compound & symmetry & system & theory & remark & result \\
\hline
YZn(100) on Sr$_4$As$_2$O(001) & - & - & r²SCAN+rVV10 & - & shortest interfacial contact distance 2.43 Å; interface dipole 1.22 eV \\
TlBaSCl & R3m & - & r²SCAN+rVV10 & - & vacuum level difference between the two sides of the monolayer 1.72 eV; geometric thickness of one layer (without vdW radii) 4.96 Å; relaxation strain of the exfoliated layer 0.0 %; centre-to-centre layer separation in the crystal 7.67 Å; min. interlayer contact length 3.65 Å \\
Y[B(OH)$_4$](SO$_4$)·2H$_2$O & P$\bar{1}$, triclinic & - & r²SCAN+rVV10 & - & EFG tensor eigenvalue V$_{zz}$ for S -0.70 ×10²¹ V/m²; asymmetry parameter of the electric field gradient at S 0.18; S quadrupolar coupling constant C$_Q$ (absolute value) 1.18 MHz; highest ν$_{NQR}$(S) 0.594 MHz \\
β-yttrium fluoride & - & Ca$_{Y}$, in the growth that favours it most & r²SCAN with HSE06 band edges & further charges may be stable & E$_f$(q = 0, E$_F$ = E$_{VBM}$) 1.12 eV; E$_f$(q = -1, E$_F$ = E$_{VBM}$) 3.31 eV \\